First-principles data

AgCuZnSiTeSe₃ in P1 by DFT (PBEsol) => cell volume V (8 atoms) 186.8 Å³, volume per atom 23.35 Å³
Ta₃CrAl₂C₂ in P3m1 by DFT (r2SCAN) => unit cell volume (Z = 1) 107.9 Å³
post-perovskite MgGeO₃ in Cmcm by hybrid DFT (HSE06) => unit cell volume 181.1 Å³, number of formula units Z 4
Mg₄Pt₃Ag in R3̄m by DFT (r2SCAN) => unit cell volume (hexagonal axes, Z = 3) 384.7 Å³
WZn₃ in Pm3̄m by DFT (r2SCAN) => conventional cell volume (4 atoms) 55.80 Å³
HfZrOsIn2 in I4mm by DFT (r2SCAN) => unit cell volume (10 atoms) 208.3 Å³
YHf2N3 in P-3m1 by DFT (r2SCAN) => unit cell volume 74.34 Å³, number of formula units Z 1
Sc₄GaAlN₆ in Amm2 by hybrid DFT (HSE06) => volume of the conventional unit cell (24 atoms) 254.3 Å³
MgCoIr₂B in P4/mmm by DFT (r2SCAN) => cell volume (Z = 1) 63.68 Å³, volume per atom 12.74 Å³
Li₅YS₄ in P2/m by DFT (r2SCAN) => volume of the conventional unit cell 174.4 Å³, number of atoms in the cell 10, volume per atom 17.44 Å³
W₂SiGe in Cmmm by DFT (r2SCAN) => unit cell volume 119.3 Å³, number of formula units Z 2
BiSc₁₂Al₁₁N₂₄ in Pm by hybrid DFT (HSE06) => unit-cell volume 598.6 Å³, number of formula units Z 1